Calculated properties

* InErRb₂Br₆ in P2₁/c: r2SCAN+rVV10 E_form -1.82 eV per atom
* In₃ZnSr in I4mm: r2SCAN E_form -0.42 eV per atom
* ordered MgS₀.₈Te₀.₂ in R3m: r2SCAN E_form -1.50 eV per atom
* SnAlRe in I4mm: PET-OMat-S (machine-learned potential) E_form 0.00 eV per atom
* SnHgCuAgSe₄ in I4̄: PET-OMAD-S (machine-learned potential) E_form -0.23 eV per atom
* CsRb2BiO4 in I-42m: r2SCAN E_form -1.39 eV per atom
* Ga₂CrTi₆ in P6̄2m: r2SCAN E_form -0.24 eV per atom
* YInOS2 in P4/nmm: OFR2 E_form -2.00 eV per atom
* AcCaAsTe in R3m: r2SCAN+rVV10 E_form -1.80 eV per atom
* AgNa₂CsCl₄ in Cmcm: r2SCAN+rVV10 E_form -1.78 eV per atom
* TaAs2 in P4/nmm: HSE06 (remark: doubtful: it includes the strain energy of another functional's geometry) E_form -0.32 eV per atom
* GaNb₂Ta in P4/mmm: MS-PBEl E_form -0.23 eV per atom